| compound | space group | method | unit cell volume [Å³] | number of atoms in the cell |
|---|---|---|---|---|
| Rb3Ca2H7 | I4/mmm | DFT-r2SCAN | 481.2 | 24 |